First-principles data

We ran r2SCAN+rVV10 on Mg$_{2}$InSbTe$_{2}$ (Pmn2$_{1}$, No. 31) and found that its total moment μ$_{tot}$ is 0.00 μB per formula unit.
We ran r²SCAN on Cd$_{2}$Zn intermetallic (Fm$\bar{3}$m, No. 225) and found that its magnetic moment is 0.00 μB per formula unit.
When the barium iron oxide BaFeO$_{3}$ (R3m, No. 160) is calculated with r²SCAN, the magnetic moment is 1.5 μB per formula unit.
When Sr2RhMnN (P4/mmm) is calculated with MS0 (remark: another spin order may be lower), the net magnetic moment is 4.69 μB per formula unit.
We ran r²SCAN on Sc$_{3}$Ni$_{3}$Ga intermetallic (Cmcm, No. 63) and found that its net magnetic moment is 0.00 μB per formula unit.
We ran r2SCAN+rVV10 on Ru2ZnSn (P63/mmc) and found that its magnetic moment per formula unit is 2.1 μB.
When La3Mg3HfTaO12 (Ia-3) is calculated with r²SCAN, the total magnetic moment is 0.00 μB/formula unit.
We ran r²SCAN on the potassium gadolinium tantalum oxide KGdTa$_{2}$O$_{7}$ (P4/mmm, No. 123) and found that its magnetic moment is 0.00 μB per formula unit.